{"formula": "FeVO₄·H₂O", "sg": "#15", "xc": "r2SCAN+U", "volume of the unit cell (Z = 4) [Å³]": 392.0}
{"formula": "In₂NP", "sg": "#31", "xc": "PBE+D3(BJ)", "volume of the unit cell [Å³]": 162.5, "number of atoms in the cell": 8}
{"formula": "boron monoselenide", "sg": "#166", "xc": "PET-OMAD-S+D3(BJ) (machine-learned potential)", "volume of the unit cell (hexagonal axes) [Å³]": 181.6, "number of formula units Z": 6}
{"formula": "LaYSbO₄I", "sg": "#139", "xc": "GGA-PBEsol", "volume of the unit cell (32 atoms) [Å³]": 574.6}
{"formula": "Hf₃Co₂Ni₂Si₅ (hafnium cobalt nickel silicide)", "sg": "#25", "xc": "SevenNet-l3i5 (machine-learned potential)", "volume of the unit cell [Å³]": 185.4, "number of atoms in the cell": 12, "volume per atom [Å³]": 15.45}
{"formula": "Nb₆Mo₅Si (niobium molybdenum silicide)", "sg": "#71", "xc": "r²SCAN", "volume of the unit cell [Å³]": 396.7, "number of formula units Z": 2}
{"formula": "hafnium(IV) sulfide", "sg": "#29", "xc": "GGA-PBEsol", "volume of the unit cell [Å³]": 229.6, "number of atoms in the cell": 12, "volume per atom [Å³]": 19.14}
{"formula": "InBN₂", "sg": "#156", "xc": "r²SCAN", "volume of the unit cell (4 atoms) [Å³]": 42.02}
{"formula": "MgZn₂Cd₂Te₅ (magnesium zinc cadmium telluride)", "sg": "#1", "xc": "GGA-PBEsol", "volume of the unit cell [Å³]": 313.5, "number of formula units Z": 1}
{"formula": "Mg2IrCu3", "sg": "R-3m", "xc": "GGA-PBEsol", "volume of the unit cell (hexagonal axes) [Å³]": 258.1, "number of formula units Z": 3, "volume per atom [Å³]": 14.34}
{"formula": "Sc4PdPt2", "sg": "I4/mmm", "xc": "GGA-PBEsol", "volume of the unit cell [Å³]": 255.8, "number of atoms in the cell": 14}
{"formula": "Ti", "sg": "P6/mmm", "xc": "GGA-PBEsol", "volume of the unit cell [Å³]": 49.42, "number of atoms in the cell": 3}
{"formula": "aluminium arsenide", "xc": "GGA-PBE", "volume of the unit cell (Z = 4) [Å³]": 188.5}
{"formula": "K₂MnS₂ (potassium manganese sulfide)", "sg": "#72", "xc": "MACE-MPA-0+D3(BJ) (machine-learned potential)", "volume of the unit cell (20 atoms) [Å³]": 535.3}
{"formula": "ScInGa₂O₆ (scandium indium gallium oxide)", "sg": "#156", "xc": "GGA-PBEsol", "volume of the unit cell (10 atoms) [Å³]": 115.7}
{"formula": "VCu3", "sg": "Pm-3m", "xc": "r2SCAN+rVV10", "volume of the unit cell [Å³]": 49.72, "number of formula units Z": 1}